When Zn3InAlO6 (R3m) is calculated with PET-MAD-S 1.6 (machine-learned potential), the conventional cell volume (hexagonal axes) is 377.2 Å³ and the number of formula units Z is 3. We ran rigid-ion Morse (force field) on TiO2(B) (C2/m) (remark: doubtful: it relaxed to a cell whose proportions differ from the given one's by over 8%) and found that its unit cell volume is 294.0 Å³ and its number of atoms in the cell is 24. When SrRhF5 (C2/c) is calculated with r2SCAN, the volume of the conventional unit cell is 457.5 Å³ and the number of formula units Z is 4. When AlCl3 (C2/m) is calculated with revPBE (remark: it relaxed far from the starting structure), the unit cell volume (Z = 4) is 514.9 Å³. When Co6Al2BC (R-3m) is calculated with PET-OMat-S (machine-learned potential), the cell volume V (hexagonal axes, 60 atoms) is 627.8 Å³. When AgAsO3 (Pnn2) is calculated with r2SCAN, the unit-cell volume (Z = 12) is 676.2 Å³. When GeSiP2Cl2 (Pmm2) is calculated with r2SCAN+D3(BJ), the unit cell volume is 141.6 Å³, the number of formula units Z is 1 and the volume per atom is 23.59 Å³. We ran r2SCAN+rVV10 on Ge2RuI6 (R-3) and found that its conventional cell volume (hexagonal axes, 27 atoms) is 901.0 Å³.